Computed values

HfZrO4 [Pc], Sc on Hf's site next to Sc on Hf's site, an ordered alloy
functional: r2SCAN
remark: the host may rearrange around Sc_Hf–Sc_Hf(+1)
transition level above valence band (+1/0): -0.10 eV

GaHg2AgSe4 [I-42m, No. 121]
functional: r²SCAN+rVV10
field gradient Vzz (Ag): 5.83 ×10²¹ V/m²
field gradient's asymmetry (Ag): 0.00
field gradient Vzz (Ga): 0.49 ×10²¹ V/m²
field gradient's asymmetry (Ga): 0.00
quadrupole coupling size (Ga): 2.01 MHz
highest NQR line (Ga): 1.00 MHz

cubic perovskite strontium ferrate(IV) [Pm-3m, No. 221]
functional: MACE-MPA-0 (machine-learned potential)
lowest optical phonon at the zone centre (negative if imaginary): 129.6 cm⁻¹

lutetium [R-3m, No. 166]
functional: r2SCAN
plasma frequency: 3.04 eV
rms Fermi velocity: 3.88 ×10⁵ m/s
resistivity times mean free path: 21.4 ×10⁻¹⁶ Ω m²
lowest plasma frequency: 1.91 eV
highest plasma frequency: 3.46 eV
resistivity times mean free path along best axis: 16.7 ×10⁻¹⁶ Ω m²

InPbLiO4(101) surface [P4322, No. 95]
functional: r²SCAN+rVV10
surface energy: 1.34 J/m²

PtAl2BaSi [I4mm, No. 107], constrained to the BaMg2PtSi lattice
functional: r2SCAN
resistivity times mean free path, ρλ (along c): 23.56 10⁻¹⁶ Ω m²

UOsGa5 [P4/mmm], +3% biaxial strain in the (100) plane
functional: HSE06
magnetic moment: 0.00 μB per atom

diamond cubic silicon [Fd-3m, No. 227], S substitutional adjacent to a N interstitial
functional: HSE06
transition level above valence band (+1/0): 1.10 eV
transition level below conduction band (+1/0): 0.05 eV

AlBAs2 [R3m, No. 160], -3% [1-100] uniaxial strain, lateral dimensions fixed
functional: r2SCAN
lowest optical phonon at the zone centre (negative if imaginary): 92.48 cm⁻¹

Zn2AuTi2 [P4/mbm, No. 127]
functional: r2SCAN
magnetic moment: 0.00 μB per atom

AlTa2C MAX phase(10-10) surface, top layer a half-occupied layer of C, then Ta2Al
functional: r2SCAN
tensile surface stress averaged over directions: 1.6 N/m

AlIn5Mg4 [P4/m, No. 83]
functional: r2SCAN
states at the Fermi level: 0.38 per eV per atom

Rh2HoGe2(101) surface [I4/mmm, No. 139], top layer a half-occupied layer of Ho, then Rh
functional: r2SCAN
tensile surface stress averaged over directions: 0.1 N/m

Al4AgYGe2 [R-3m, No. 166]
functional: r2SCAN
elastic constant (C11): 161 GPa
elastic constant (C12): 57.8 GPa
elastic constant (C13): 43.9 GPa
elastic constant (C33): 156 GPa
elastic constant (C44): 49.4 GPa
elastic constant (C14): 12.0 GPa

Pb4CdS5 [I4]
functional: MACE-MPA-0 (machine-learned potential)
remark: without LO-TO splitting
highest zone-center phonon: 222 cm⁻¹

glassy aluminum lanthanum oxynitride (Al0.52La0.48O0.734N0.51)
functional: r2SCAN
remark: a learned potential made the glass
static dielectric constant: 20.082

LaCo2Ge2 [I4/mmm], (001) surface, ending in Ge over 2 Co and, on the other side, ending in La over Ge
functional: r2SCAN
mean surface energy: 1.26 J/m²
mean tensile surface stress averaged over directions: 0.7 N/m

Mg3Sc4Hf [P4/mmm]
functional: PBEsol
lowest optical phonon at the zone centre (negative if imaginary): 62.90 cm⁻¹
resistivity from phonons at 300 K (in the basal plane): 34.48 μΩ cm
resistivity from phonons at 300 K (along c): 116.3 μΩ cm
electron-phonon coupling constant λ: 0.363
electrons' mean free path at 300 K: 4.589 nm

gamma-brass Zn11Co2, neutral Co vacancy, under cobalt-rich conditions
functional: r2SCAN
formation energy: 0.77 eV

VCaCsO4 [P21/m, No. 11]
functional: r2SCAN
electrons per atom (filled shells, Cs 5p): 5.9
band centre from the valence band top (filled shells, Cs 5p): -6.16 eV
electrons per atom (filled shells, V 3d): 3.0
band centre from the valence band top (filled shells, V 3d): -2.46 eV
electrons per atom (filled shells, O 2p): 5.0
band centre from the valence band top (filled shells, O 2p): -1.39 eV

Na3Li(SO4)2·6H2O [R3c, No. 161]
functional: r²SCAN+D3
volume: 9.3 Å³ per atom

CsCeO(AsO4) [C2/c]
functional: r2SCAN
energy above hull: 54 meV/atom
cohesive energy: 5.10 eV/atom
density: 4.94 g/cm³

Al2AuCuTe4 [I-4, No. 82]
functional: r²SCAN+rVV10
energy above hull: 24 meV/atom
cohesive energy: 3.53 eV/atom
density: 6.06 g/cm³
formation energy with spin-orbit coupling: -0.337 eV/atom

Sb8Se3S9(001) surface [P-1, No. 2], top layer Se, then S, 2 Sb, 2 S and Se, from the bulk band edges
functional: r²SCAN+rVV10
surface electron affinity: 4.19 eV

Hg3Te2Cl2 [I213, No. 199]
functional: r²SCAN+rVV10 and r²SCAN
strongest Raman line: 142 cm-1
strongest Raman line percent of area: 38
strongest Raman line efficiency: 8700 ×10⁻⁹ per cm per sr
total Raman efficiency: 23000 ×10⁻⁹ per cm per sr
mean electronic permittivity: 6.83

glassy Ge0.44Se0.24Te0.24As0.08
functional: r²SCAN+rVV10
remark: a learned potential made the glass
density: 5.07 g/cm³

Cu2MgSiSe2.5S1.5 [Pmn21, No. 31], random solid solution
functional: HSE06
gaps to the conduction edge at other points (near k = (0, 0, 0.39)): 2.72 eV

Hf2GaC [R-3m]
functional: PBEsol
Drude plasma energy (along c): 2.725 eV
resistivity times mean free path, ρλ (mean over directions): 17.06 10⁻¹⁶ Ω m²
resistivity times mean free path, ρλ (in the basal plane): 13.13 10⁻¹⁶ Ω m²
resistivity times mean free path, ρλ (along c): 42.46 10⁻¹⁶ Ω m²
energy relative to the P63/mmc structure: 17.46 meV/atom
Poisson's ratio (Hill average): 0.229

Fr3ZnF6 [Fm-3m]
functional: HSE06
calculated least direct gap: 0.43 eV

cubic Nb3Ge(110)/cubic AlSb(110) interface
functional: r²SCAN+rVV10
remark: this method failed a lab check: work of separation
work of separation: 3.08 J/m²

Cu2Ga2TeS3 [C2]
functional: r2SCAN
largest shear thickness coupling k2: 0.0 %
largest clamped film e31f: 0.05 C/m²
largest harvesting figure: 0 GPa

Sr2Ag2Ge [C2/c]
functional: r2SCAN
elastic constant (C46): 3.3 GPa